Simulation summary

formula & symmetry & system & method & remark & result \\
\hline
GeAsS & Pnna, no. 52 & S vacancy (V_S), in the growth that favours it most & r2SCAN+rVV10 with HSE06 band edges & further charges may be stable & E_f(q = +2, EF = E_VBM) 1.00 eV; E_f(q = +1, EF = E_VBM) 1.22 eV; E_f(q = 0, EF = E_VBM) 1.30 eV; E_f(q = -1, EF = E_VBM) 3.11 eV; E_f(q = -2, EF = E_VBM) 5.38 eV \\
8H-SiC & P63mc & Si vacancy, site 2b at 1/3 2/3 0.12, in the growth that favours it most & r2SCAN with HSE06 band edges & - & E_f(q = +2, EF = E_VBM) 3.08 eV; E_f(q = +1, EF = E_VBM) 4.56 eV; E_f(q = 0, EF = E_VBM) 6.98 eV; E_f(q = -1, EF = E_VBM) 8.37 eV; E_f(q = -2, EF = E_VBM) 10.96 eV; E_f(q = -3, EF = E_VBM) 13.93 eV \\